crystal  symmetry  case  functional  remark  result  observed
ThOs2Ge2  I4/mmm  -  DFT (r2SCAN)  -  ΔE_hull 11 meV per atom; energy of cohesion 6.48 eV per atom; N(EF) 0.50 per eV per atom; bare electronic specific heat coefficient γ 5.90 mJ/(mol K²); ρ 13.68 g/cm³; formation energy E_f calculated with spin–orbit coupling (SOC) -0.483 eV per atom  -
scheelite-type ScVO4  I41/a  element: O  harmonic phonons in HSE06 (as a correction to r2SCAN's)  -  upper edge divided by lower edge of the lowest-frequency gap in the HSE06 phonon spectrum (set to 1 without a gap) 1.3; HSE06 zero-point energy 75.6 meV per atom; lattice vibrational entropy at 298 K from HSE06 harmonic phonons 100.8 J/(mol K); lattice heat capacity at 298 K from HSE06 harmonic phonons 108.0 J/(mol K); phonon band centre ωav of O at the HSE06 level 453 cm-1; ⟨F⟩_O (HSE06) 244 N/m  -
Y₄Rh₃Ge  Pmm2  -  DFT (r2SCAN)  -  ΔE_hull 60 meV per atom; energy of cohesion 5.45 eV per atom; N(EF) 0.48 per eV per atom; bare electronic specific heat coefficient γ 9.04 mJ/(mol K²); ρ 7.06 g/cm³  -
RbAmS₂  R-3m  -  r2SCAN+rVV10  -  ΔE_hull 0.0 meV per atom; energy of cohesion 4.28 eV per atom; N(EF) 0.58 per eV per atom; bare electronic specific heat coefficient γ 5.44 mJ/(mol K²); ρ 5.77 g/cm³; formation energy E_f calculated with spin–orbit coupling (SOC) -1.918 eV per atom  -
Na₃AlF₆ (sodium hexafluoroaluminate)  R3  -  a learned potential, harmonic, on a structure that the potential relaxed and DFT didn't  -  MLIP ratio of the top to the bottom of the first phonon gap (1 if gapless) 1.06; vibrational zero-point energy calculated with a machine learning force field 54.7 meV per atom; vibrational contribution to the entropy at T = 298 K (ML potential) 229 J/(mol K)  Na3AlF6 (II): standard entropy = 238.4 J/(mol K)
non-crystalline Se₀.₅₉Te₀.₂₁Ge₀.₂  -  -  r2SCAN+rVV10  a learned potential made the glass  vibrational entropy at 300 K 5.17 k_B per atom; zero-point vibrational energy (ZPVE) 25.4 meV per atom  -
Ni₃Pt₄Cu  P4/mmm  -  PBEsol+DMFT  -  electronic specific heat coefficient Cel/T 56.648 mJ/(mol K²)  -
La6GeAs3P2  C2/m  -  r2SCAN+rVV10  -  ΔE_hull 58 meV per atom; energy of cohesion 5.43 eV per atom; N(EF) 0.47 per eV per atom; bare electronic specific heat coefficient γ 13.2 mJ/(mol K²); ρ 5.70 g/cm³  -
CsRuO₃  R-3m  on the lattice of RbRuO3  PBEsol+DMFT  -  electronic specific heat coefficient Cel/T 6.545 mJ/(mol K²)  -
TiNi (nitinol)  Pnma  -  DFT (r2SCAN)  -  ΔE_hull 0.0 meV per atom; energy of cohesion 5.07 eV per atom; N(EF) 0.55 per eV per atom; bare electronic specific heat coefficient γ 2.62 mJ/(mol K²); ρ 6.62 g/cm³  TiNi (phase not stated): density = 6450 kg/m³
La₅Ga₂Te₂  Cmce  -  r2SCAN+rVV10  -  ΔE_hull 19 meV per atom; energy of cohesion 4.72 eV per atom; N(EF) 0.56 per eV per atom; bare electronic specific heat coefficient γ 11.97 mJ/(mol K²); ρ 6.44 g/cm³; formation energy E_f calculated with spin–orbit coupling (SOC) -1.139 eV per atom  -
FeNiGe₄  I4/mcm  -  DFT (r2SCAN)  -  ΔE_hull 178 meV per atom; energy of cohesion 4.07 eV per atom; N(EF) 0.34 per eV per atom; bare electronic specific heat coefficient γ 4.80 mJ/(mol K²); ρ 7.77 g/cm³  -
Hf₂RuGa₃  P6₃/mmc  -  DFT (r2SCAN)  -  ΔE_hull 25 meV per atom; energy of cohesion 5.17 eV per atom; N(EF) 0.59 per eV per atom; bare electronic specific heat coefficient γ 8.34 mJ/(mol K²); ρ 11.32 g/cm³; formation energy E_f calculated with spin–orbit coupling (SOC) -0.582 eV per atom  -
TmCu2Ge2  I4/mmm  -  DFT (r2SCAN)  -  ΔE_hull 0.0 meV per atom; N(EF) 0.19 per eV per atom; bare electronic specific heat coefficient γ 2.30 mJ/(mol K²); ρ 9.00 g/cm³  -
ZnF₂ (zinc fluoride)  Pbcn  -  DFT (r2SCAN)  -  lattice vibrational entropy at 50 K 4.5 J/(mol K); lattice vibrational entropy at 100 K 18.9 J/(mol K); lattice vibrational entropy at 200 K 49.2 J/(mol K); lattice vibrational entropy at 298 K 73.5 J/(mol K); lattice vibrational entropy at 600 K 121.8 J/(mol K); lattice vibrational entropy at 1000 K 159.0 J/(mol K)  ZnF2 (P42/mnm): standard entropy = 73.68 J/(mol K) (298 K)
Sc₂Ir₄AlSi₃  P-4m2  -  DFT (r2SCAN)  -  ΔE_hull 84 meV per atom; energy of cohesion 6.44 eV per atom; N(EF) 0.64 per eV per atom; bare electronic specific heat coefficient γ 15.2 mJ/(mol K²); ρ 10.06 g/cm³; formation energy E_f calculated with spin–orbit coupling (SOC) -1.011 eV per atom  -
TiIrCoAl  F-43m  -  PBEsol+DMFT  -  electronic specific heat coefficient Cel/T 21.780 mJ/(mol K²)  -
Cu2CrSe4  C2  -  PBEsol+DMFT  -  electronic specific heat coefficient Cel/T 6.419 mJ/(mol K²)  -
amorphous Hf75Ta20La5 oxide  -  -  r2SCAN+rVV10  a learned potential made the glass  vibrational entropy at 300 K 2.47 k_B per atom; zero-point vibrational energy (ZPVE) 68.0 meV per atom  -
La₅Ti₂O₁₂  C2/m  -  DFT (r2SCAN)  -  ΔE_hull 72 meV per atom; energy of cohesion 6.84 eV per atom; N(EF) 0.42 per eV per atom; bare electronic specific heat coefficient γ 18.8 mJ/(mol K²); ρ 5.66 g/cm³  -
B28C3  P1  -  r2SCAN, harmonic  -  upper-to-lower edge frequency ratio of the lowest phonon band gap (r2SCAN, 1 if no gap) 1.02; zero-point energy (ZPE) calculated with r2SCAN 133.5 meV per atom; entropy of lattice vibrations at 298 K at the r2SCAN level 174 J/(mol K)  -
CsDyZnTe₃  Cmcm  -  r2SCAN+rVV10, quasi-harmonic to first order, at constant pressure, with the electrons' part, if any  -  Cp(300 K) from r2SCAN 149.4 J/(mol K)  -
Mn₃GaN (manganese gallium nitride)  Pm-3m  -  DFT (r2SCAN)  -  ΔE_hull 0.0 meV per atom; energy of cohesion 3.87 eV per atom; N(EF) 0.52 per eV per atom; bare electronic specific heat coefficient γ 6.15 mJ/(mol K²); ρ 6.48 g/cm³  -
Ta₂TiSi₃C₆  P3m1  -  PBEsol+DMFT  -  electronic specific heat coefficient Cel/T 15.43 mJ/(mol K²)  -